First-principles data

cubic Laves phase ScAl2
functional: AM05
unit-cell volume: 427.0 Å³
number of formula units Z: 8

monoclinic Sn5S3Se7 (Cm)
functional: PBE+D3(BJ)
unit cell volume: 742.2 Å³
number of formula units Z: 2

tetragonal CuTaN2 (P4/mmm)
functional: rMS-RPBEl
conventional cell volume (4 atoms): 40.40 Å³

LiPtSn (F-43m)
functional: r²SCAN
unit cell volume: 233.8 Å³
number of formula units Z: 4

monoclinic InSe (C2/m)
functional: PBE+D3(BJ)
volume of the unit cell: 205.9 Å³
number of formula units Z: 4

β-Sn3N4 (P6_3/m)
functional: PBEsol
unit-cell volume (14 atoms): 232.1 Å³
volume per atom: 16.58 Å³

tetragonal Ti3ZnAlIn (I4/mmm)
functional: PBEsol
unit cell volume: 391.7 Å³
number of atoms in the cell: 24

Al3TaN4 (P63/mmc)
functional: r²SCAN
unit cell volume (Z = 2): 141.4 Å³

trigonal Zr3NbMg2C2 (P3m1)
functional: HSE12
unit cell volume (8 atoms): 144.8 Å³

orthorhombic TiTa2O7 (Ima2)
functional: r²SCAN
volume of the conventional unit cell: 462.0 Å³
number of formula units Z: 4
volume per atom: 11.55 Å³

orthorhombic KNaBi2Ti4O12 (Amm2)
functional: r²SCAN
cell volume: 508.3 Å³
number of formula units Z: 2

Cu2HgSiTe2Se2 (C2)
functional: r2SCAN+rVV10
volume of the conventional unit cell: 396.5 Å³
number of atoms in the cell: 16

tetragonal Cs2NaYCl6 (I4/mmm)
functional: PET-OMat-S (machine-learned potential)
unit cell volume (Z = 2): 648.1 Å³
volume per atom: 32.40 Å³

tetragonal MoNi3Zn2 (P4/mmm)
functional: PBEsol
conventional cell volume (6 atoms): 71.30 Å³

Heusler Fe2VSi
functional: r²SCAN
unit-cell volume: 178.4 Å³
number of atoms in the cell: 16

NaTl-type LiCd
functional: LDA
conventional cell volume (16 atoms): 269.8 Å³